We ran r2SCAN meta-GGA on Ba2MgZn4Si3 (P-4m2) and found that its states at the Fermi level is 0.26 per eV per atom.
We ran r2SCAN meta-GGA on CaPtSb (Pnma) and found that its states at the Fermi level is 0.42 per eV per atom.
We ran DFT (PBEsol) on NbCoGe (F-43m) and found that its volume is 15 Å³ per atom.
We ran r2SCAN+rVV10 on In(SeO3)Cl (Pbca) and found that its calculated layer band gap is 4.26 eV.
When Y4Co3C5 (C2/m) is calculated with r2SCAN meta-GGA, the states at the Fermi level per eV per atom of its element (Y 4d) is 0.45, the states at the Fermi level per eV per atom of its element (Co 3d) is 0.42 and the states at the Fermi level per eV per atom of its element (C 2p) is 0.11.
When SnMoO4 (Cmmm) is calculated with r2SCAN+U and HSE06, the highest polar longitudinal frequency is 767 cm-1.
We ran HSE06 hybrid DFT on RhNb3Se6 (P6_322) and found that its calculated band gap is 0.0 eV.
When CrO(PO4) (P-1) is calculated with r2SCAN+U+rVV10 shifted to the HSE06 gap, the calculated onset above band gap is 0.13 eV, the onset of direct absorption at 10 per μm is 1.94 eV and the efficiency of an ideal solar cell 0.5 μm thick by direct absorption is 22.2 %.